compound; space group; method; total spin moment [μB/formula unit]
orthorhombic AlB4Mn4; #71; DFT-r2SCAN; 0.00